According to PBE, a 2D slab of GeBi2Te4 (uniaxial strain ε_yy = +1.6%, y in-plane and ⊥ shortest lattice vector) has an energy relative to the unstrained structure of 1.286 meV atom⁻¹, a uniaxial stress (tension positive) of 1.212 N/m and a directional harmonic mean hole mass ⟨1/m_h*⟩⁻¹ of 0.674 m0.